Simulation summary

| crystal | space group | method | result |
|---|---|---|---|
| rhombohedral Co$_{3}$Ge$_{2}$Zr$_{2}$ | #160 | r2SCAN | Zr 4d PDOS at E$_{F}$ (states/eV/Zr atom) 0.46; Co 3d PDOS at E$_{F}$ (states/eV/Co atom) 0.77; Ge 4s PDOS at E$_{F}$ (states/eV/Ge atom) 0.013; Ge 4p PDOS at E$_{F}$ (states/eV/Ge atom) 0.31 |
| monoclinic Cu$_{5}$Mn | #12 | r2SCAN | Mn 3d PDOS at E$_{F}$ (states/eV/Mn atom) 0.51; Cu 3d PDOS at E$_{F}$ (states/eV/Cu atom) 0.093 |
| monoclinic CoRhSe$_{4}$ | #10 | r2SCAN+rVV10 | Co 3d PDOS at E$_{F}$ (states/eV/Co atom) 0.80; Rh 4d PDOS at E$_{F}$ (states/eV/Rh atom) 0.55; Se 4p PDOS at E$_{F}$ (states/eV/Se atom) 0.63 |
| rhombohedral C$_{2}$Nb$_{3}$ | #167 | r2SCAN | Nb 4d PDOS at E$_{F}$ (states/eV/Nb atom) 0.76; C 2p PDOS at E$_{F}$ (states/eV/C atom) 0.18 |
| tetragonal Cu$_{2}$HfNbSn$_{4}$ | #99 | r2SCAN | Hf 5d PDOS at E$_{F}$ (states/eV/Hf atom) 0.47; Nb 4d PDOS at E$_{F}$ (states/eV/Nb atom) 0.70; Cu 3d PDOS at E$_{F}$ (states/eV/Cu atom) 0.049; Sn 5s PDOS at E$_{F}$ (states/eV/Sn atom) 0.009; Sn 5p PDOS at E$_{F}$ (states/eV/Sn atom) 0.11 |
| CoSnSb | Pmn21 | r2SCAN | Co 3d PDOS at E$_{F}$ (states/eV/Co atom) 0.47; Sn 5s PDOS at E$_{F}$ (states/eV/Sn atom) 0.029; Sn 5p PDOS at E$_{F}$ (states/eV/Sn atom) 0.36; Sb 5s PDOS at E$_{F}$ (states/eV/Sb atom) 0.025; Sb 5p PDOS at E$_{F}$ (states/eV/Sb atom) 0.42 |
| monoclinic La$_{3}$RhSn$_{3}$ | #12 | r2SCAN | La 5d PDOS at E$_{F}$ (states/eV/La atom) 0.68; La 4f PDOS at E$_{F}$ (states/eV/La atom) 0.066; Rh 4d PDOS at E$_{F}$ (states/eV/Rh atom) 0.61; Sn 5s PDOS at E$_{F}$ (states/eV/Sn atom) 0.021; Sn 5p PDOS at E$_{F}$ (states/eV/Sn atom) 0.34 |
| monoclinic Cu$_{2}$P$_{4}$Sr$_{3}$ | #12 | r2SCAN | Sr 4d PDOS at E$_{F}$ (states/eV/Sr atom) 0.057; Cu 3d PDOS at E$_{F}$ (states/eV/Cu atom) 0.068; P 3p PDOS at E$_{F}$ (states/eV/P atom) 0.18 |
| monoclinic Br$_{8}$CsK$_{2}$Os | #10 | r2SCAN+rVV10 | Os 5d PDOS at E$_{F}$ (states/eV/Os atom) 0.73; Br 4p PDOS at E$_{F}$ (states/eV/Br atom) 0.10 |
| monoclinic In$_{5}$Zn$_{2}$Zr$_{4}$ | #10 | r2SCAN | Zr 4d PDOS at E$_{F}$ (states/eV/Zr atom) 0.54; Zn 3d PDOS at E$_{F}$ (states/eV/Zn atom) 0.011; In 5s PDOS at E$_{F}$ (states/eV/In atom) 0.007; In 5p PDOS at E$_{F}$ (states/eV/In atom) 0.13 |
| monoclinic Cu$_{2}$MgY$_{2}$ | #15 | r2SCAN | Y 4d PDOS at E$_{F}$ (states/eV/Y atom) 1.18; Cu 3d PDOS at E$_{F}$ (states/eV/Cu atom) 0.084 |
| ZrRhSi | P21/m | r2SCAN | Zr 4d PDOS at E$_{F}$ (states/eV/Zr atom) 0.72; Rh 4d PDOS at E$_{F}$ (states/eV/Rh atom) 0.60; Si 3p PDOS at E$_{F}$ (states/eV/Si atom) 0.28 |